Simulation summary

With HSE06 hybrid DFT, we obtain for LuCu6O8 (Fm-3m) a theoretical Eg of 0.0 eV. Calculations on Cu4CdHgSn2Te8 (Amm2, orthorhombic) (at a pressure of 4 GPa) with SOGGA yield a V/N of 27 A^3/atom. Calculations on Cu2Cr3SbS8 (R-3m, rhombohedral) with HSE06 hybrid DFT yield a theoretical Eg of 0.3 eV. Calculations on La2Nb2O5Se2 (I4/mmm) with r2SCAN meta-GGA yield a volume scaling exponent of the magnetic moment of 0.28 and an inverse volume compressibility of 103 GPa. Calculations on AgTlTe (Cmcm, orthorhombic) with rMS-RPBEl yield an average electron effective mass of 0.09 mₑ. With r2SCAN meta-GGA, we obtain for Nb3TcSi8 (C222, orthorhombic) (spin-orbit: if heavy) a line resistivity at 8 nm linewidth and 300 K (square cross-section, r2SCAN with any spin-orbit coupling correction) of 166.8 μΩ-cm. Calculations on K2VCl4 (I4/mmm, tetragonal) with r2SCAN+U+rVV10 yield an energy separation to the next valence band of the same spin of 0.00 eV. With r2SCAN meta-GGA, we obtain for MnNiPtAl (I-4m2, tetragonal) a DOS at EF of 0.31 per eV per atom.